DFT results

Crystal & Space group & Method & Result \\
\hline
Mn8Pt7B & I4/mmm & DFT (r2SCAN) & unit cell volume (32 atoms) 459.2 Å³ \\
cubic gamma-brass Cr$_{5}$Al$_{8}$ & - & DFT (r2SCAN) & unit cell volume (52 atoms) 760.8 Å³ \\
Ga4AlP2As3 & Imm2 & DFT (r2SCAN) & unit cell volume 434.9 Å³; number of formula units Z 2; volume per atom 21.74 Å³ \\
Zn$_{3}$As$_{2}$ & P4$_{2}$/nmc, #137 & PBE0 & unit cell volume (40 atoms) 828.0 Å³; volume per atom 20.70 Å³ \\
Cu$_{12}$Si$_{5}$ & R32, #155 & DFT (r2SCAN) & unit cell volume (hexagonal axes, Z = 3) 615.5 Å³; volume per atom 12.07 Å³ \\
ZnAu$_{2}$GeS$_{2}$Se$_{2}$ & C2, #5 & DFT (r2SCAN) & unit cell volume (Z = 2) 385.6 Å³; volume per atom 24.10 Å³ \\
Ti$_{3}$V$_{4}$Mo$_{2}$ & C2/m, #12 & DFT (r2SCAN) & unit cell volume 272.5 Å³; number of atoms in the cell 18 \\
TiPd austenite & - & SCAN & unit cell volume (2 atoms) 31.15 Å³ \\
EuGe$_{2}$ & P6/mmm, #191 & DFT (r2SCAN) & unit cell volume 70.03 Å³; number of formula units Z 1; volume per atom 23.34 Å³ \\
FeRh & P4/nmm, #129 & DFT (r2SCAN) & unit cell volume (Z = 2) 53.08 Å³ \\
Ba2ZrTiO6 & P4/mmm & RPBE & unit cell volume 144.2 Å³; number of formula units Z 1 \\
NbWS$_{3}$Se & P3m1, #156 & HSE06+D3(BJ) & unit cell volume (Z = 2) 215.4 Å³ \\